Calculated properties

compound; symmetry; case; method; phonon frequency at which cumulative κ_lat reaches 50% of the total [cm-1]; phonon frequency at which cumulative κ_lat reaches 90% of the total [cm-1]
HgBaO2; R-3m; at T = 600 K; DFT-r2SCAN; 32; 94
Ag3Pt; Pm-3m; at T = 300 K; DFT-r2SCAN; 66; 128
Ti3P-type Nb3Si; -; at T = 300 K; DFT-r2SCAN; 68; 133
Ni2CaO4; P2/c; at T = 300 K; r2SCAN+U; 79; 213
PtCdF6; R-3; at T = 300 K; DFT-r2SCAN; 37; 97
CdCu2GeTe2Se2; C2; at T = 300 K; r2SCAN+rVV10; 27; 73
YHfSbO6; P-31c; at 300 K; DFT-r2SCAN; 61; 172
GaSb3(PO4)6; R3; at 300 K; DFT-r2SCAN; 54; 180
CaScO4B; Pnma; at T = 300 K; DFT-r2SCAN; 88; 283
Ni3Ca2O8; C2/m; at T = 600 K; r2SCAN+U; 90; 241
In4BiAgS8; R3m; at T = 300 K; DFT-r2SCAN; 25; 98
Zn5TeSe4; R3m; at 300 K; DFT-r2SCAN; 42; 93
theta-Al2O3; C2/m; at T = 600 K; DFT-r2SCAN; 157; 417
SmMoO4F; P21/c; at 600 K; DFT-r2SCAN; 46; 771
Ga2Te3; Cc; at T = 300 K; r2SCAN+rVV10; 31; 67
Ba4CaCu3O9; Pm-3n; at 300 K; DFT-r2SCAN; 59; 282